Calculated properties

CsRb₂K₃Cl₆ (space group C2/m) / r2SCAN+rVV10 / conduction-band effective mass at 24° from [10−1]: 0.45 mₑ / me* perpendicular to that axis: 0.44 mₑ
manganese borohydride (Mn(BH₄)₂) (space group I4₁/acd) / r2SCAN / in-plane electron effective mass m*ab: 3.0 mₑ / effective mass of electrons along the crystallographic c axis: 2.2 mₑ
NaCa₂CeO₄ (space group I4/mmm) / r2SCAN+U / in-plane electron effective mass m*ab: 0.90 mₑ / effective mass of electrons along the crystallographic c axis: 0.58 mₑ
Na2CaCoCl6 (space group R3) / r2SCAN+U / effective mass of electrons along the crystallographic c axis: 49 mₑ
NaCaMn2(HPO4)2(PO4) (space group C2/c) / r2SCAN+U / effective mass mn* for electrons 11° away from the a axis: 0.48 mₑ / electron effective mass along b: 0.49 mₑ / effective electron mass at 11° to the ab-plane normal: 0.52 mₑ
InAtBr (space group Cm) / r2SCAN+rVV10 / electron effective mass along b: 0.66 mₑ / effective mass mn* for electrons 2° away from the a axis: 1.1 mₑ / effective electron mass at 2° to the ab-plane normal: 1.5 mₑ
Ag2Pb3Br8 (space group C2/m) / r2SCAN+rVV10 / electron effective mass along b: 0.37 mₑ / effective mass of electrons along the crystallographic c axis: 0.40 mₑ / effective mass of electrons normal to the (100) plane: 4.0 mₑ
K₃GdP₂ (space group Ibam) / r2SCAN+rVV10 / effective mass of electrons along the crystallographic c axis: 0.39 mₑ / electron effective mass along [100]: 0.50 mₑ / electron effective mass along b: 0.54 mₑ
FrSm₂CuS₄ (space group Cmcm) / r2SCAN+rVV10 / electron effective mass along [100]: 0.30 mₑ / electron effective mass along b: 1.0 mₑ / effective mass of electrons along the crystallographic c axis: 1.6 mₑ
Na₄Au₂BiSb (space group Amm2) / r2SCAN+rVV10 / electron effective mass along [100]: 0.10 mₑ / electron effective mass along b: 0.58 mₑ / effective mass of electrons along the crystallographic c axis: 1.1 mₑ
strontium pyrovanadate (Sr₂V₂O₇) (space group Cmc2₁) / r2SCAN / electron effective mass along [100]: 1.6 mₑ / effective mass of electrons along the crystallographic c axis: 27 mₑ
CaYb(CN₂)Cl₂ (space group Cm) / r2SCAN / conduction-band effective mass at 9° from [10−1]: 1.2 mₑ / conduction-band effective mass at 8° from [101]: 1.3 mₑ / electron effective mass along b: 1.8 mₑ
CaCrO₂I (space group C2/m) / r2SCAN+U / electron effective mass along b: 0.68 mₑ / conduction-band effective mass at 5° from [101]: 13 mₑ
51R-SiC (space group R3m) / r2SCAN / in-plane electron effective mass m*ab: 0.36 mₑ / effective mass of electrons along the crystallographic c axis: 5.6 mₑ; vs experimental value: SiC (4H, P63mc): electron mass = 0.42 m_e (in the basal plane, 300 K, average perpendicular to c); SiC (6H, P63mc): electron mass = 2 m_e (along c, M-L direction)
VAsO₂Cl (space group P2₁/m) / r2SCAN+U / effective electron mass at 8° to the c direction: 1.2 mₑ / electron effective mass along b: 1.5 mₑ / electron effective mass at 8° from the normal to the bc plane: 2.4 mₑ
K2PbIn2O6 (space group C2/m) / r2SCAN / effective electron mass at 3° to the ab-plane normal: 0.59 mₑ / me* perpendicular to that axis: 0.35 mₑ